GGA-PBEsol predicts that Ba₃Ca₄Pt (space group R3̄m) has a conventional cell volume (hexagonal axes) of 1030 Å³ and a number of formula units Z of 3.
optB86b-vdW predicts that Ag₂I₄MoO₁₄ (space group C2/c) has a conventional cell volume (Z = 4) of 1206 Å³.
AM05 predicts that Au₄Ga₃P₃ (space group P3m1) has a volume of the conventional unit cell of 185.7 Å³, a number of atoms in the cell of 10 and a volume per atom of 18.57 Å³.
r²SCAN gives Cu2Ag2Zn3 (space group C2/m) a unit cell volume (Z = 2) of 197.4 Å³ and a volume per atom of 14.10 Å³.
PET-OMat-S (machine-learned potential) predicts that ordered Ga₀.₂₅Al₀.₇₅P (space group Amm2) has a volume of the conventional unit cell (16 atoms) of 334.1 Å³.
GGA-PBEsol gives Cs2RbInF6 (space group Fm-3m) a cell volume of 839.7 Å³ and a number of atoms in the cell of 40.
r2SCAN+D3(BJ) predicts that HfSn2Se6 (space group R-3) has a volume of the conventional unit cell (hexagonal axes) of 710.1 Å³, a number of atoms in the cell of 27 and a volume per atom of 26.30 Å³.
WC gives BaHSBr (space group P63mc) a unit-cell volume (Z = 2) of 227.1 Å³.
DFT-LDA predicts that GeSb2SeTe3 (space group R3m) has a unit cell volume (hexagonal axes) of 606.1 Å³ and a number of formula units Z of 3.
SevenNet-l3i5 (machine-learned potential) predicts that cubic inverse perovskite OSiSr₃ has a unit-cell volume of 130.8 Å³, a number of atoms in the cell of 5 and a volume per atom of 26.16 Å³.
PBEsol+D3 gives SrHF (space group P4/nmm) a unit-cell volume (6 atoms) of 94.98 Å³ and a volume per atom of 15.83 Å³.
r²SCAN predicts that Al₂(HPO₃)₃·4H₂O (space group P2₁) has a volume of the unit cell of 566.7 Å³ and a number of atoms in the cell of 58.
GGA-PBEsol gives GeIn (space group F4̄3m) a unit cell volume (Z = 4) of 229.0 Å³.
r2SCAN+U gives O₅Si₂Ti (space group P1) a volume of the conventional unit cell (Z = 10) of 1107 Å³ and a volume per atom of 13.84 Å³.
PBE+D3(BJ) predicts that Ta2W2Se7Te (space group Cm) has a cell volume V of 506.3 Å³, a number of formula units Z of 2 and a volume per atom of 21.10 Å³.
GGA-PBEsol gives Ag₂CdSiTe₄ (space group I4̄2m) a unit-cell volume of 488.3 Å³ and a number of atoms in the cell of 16.